First-principles data

Compound & Symmetry & Method & Remark & Result \\
\hline
CdMnSe$_{2}$ & Pm & r²SCAN & - & cell volume (Z = 1) 108.0 Å³; volume per atom 27.01 Å³ \\
TbTmO$_{2}$(OH)$_{2}$ & Pm & r²SCAN & - & cell volume (Z = 1) 86.32 Å³; volume per atom 10.79 Å³ \\
Cr$_{6}$Fe$_{16}$Si$_{7}$ & Fm-3m & GGA-PBE & - & cell volume 1354 Å³; number of formula units Z 4 \\
TlSr$_{2}$AsCl$_{2}$ & P-6m2 & GGA-PBEsol & - & cell volume (6 atoms) 186.5 Å³; volume per atom 31.08 Å³ \\
Mg4MoPt15 & P4/mmm & r²SCAN & - & cell volume (20 atoms) 303.2 Å³ \\
Ag$_{2}$AlBO$_{4}$ & I-4 & MACE-MPA-0 (machine-learned potential) & - & cell volume (16 atoms) 180.7 Å³ \\
MnAl2PbO6 & R3 & HSE & not the ground state & cell volume (hexagonal axes, 30 atoms) 308.5 Å³ \\
Ba$_{2}$BiNbO$_{6}$ & I4/m & optB88-vdW & - & cell volume 323.1 Å³; number of atoms in the cell 20 \\
NaCl-type cadmium selenide & - & revTPSS & - & cell volume (8 atoms) 182.9 Å³ \\
M-yttrium tantalate & C2/c & GGA-PBE & - & cell volume (Z = 4) 301.2 Å³ \\
L12 AuCu$_{3}$ & - & vdW-DF2 & - & cell volume (4 atoms) 59.85 Å³; volume per atom 14.96 Å³ \\
ordered HgS$_{0.25}$Te$_{0.75}$ & Cm & Stillinger-Weber (force field) & - & cell volume (16 atoms) 500.8 Å³ \\
W$_{4}$MoC$_{5}$ & Cm & MACE-MPA-0 (machine-learned potential) & - & cell volume 204.9 Å³; number of formula units Z 2 \\
Al$_{3}$TeSe$_{2}$ & C2/m & rev-vdW-DF2 & - & cell volume (Z = 4) 659.2 Å³ \\
RbCaICl$_{2}$ & Cmcm & r²SCAN+rVV10 & - & cell volume 654.0 Å³; number of formula units Z 4 \\
NbIn$_{2}$ & P4/mmm & r²SCAN+D3(BJ) & - & cell volume (Z = 1) 63.75 Å³ \\
Ba$_{2}$NiAlN$_{3}$ & C2/m & r²SCAN & - & cell volume 484.1 Å³; number of atoms in the cell 28 \\
Zn$_{2}$Cd$_{4}$S$_{5}$Se & P1 & HISS & - & cell volume 283.1 Å³; number of atoms in the cell 12 \\
CaSe$_{2}$ & C2/c & PET-OMAD-S (machine-learned potential) & - & cell volume 296.2 Å³; number of formula units Z 4 \\
B4Ti3Zn & No. 187 & r²SCAN & - & cell volume (Z = 1) 85.20 Å³; volume per atom 10.65 Å³ \\
VCrFe$_{5}$ & I4mm & MACE-MPA-0 (machine-learned potential) & - & cell volume 168.3 Å³; number of formula units Z 2; volume per atom 12.02 Å³ \\
Sc2InGaS6 & R3 & vdW-DF-cx & - & cell volume (hexagonal axes) 622.2 Å³; number of atoms in the cell 30; volume per atom 20.74 Å³ \\
ordered Ta$_{0.2}$Nb$_{0.8}$N & P-6m2 & MACE-MPA-0 (machine-learned potential) & - & cell volume (10 atoms) 109.1 Å³ \\
AlB2-type niobium diboride & P6/mmm & WC & - & cell volume (Z = 1) 27.36 Å³ \\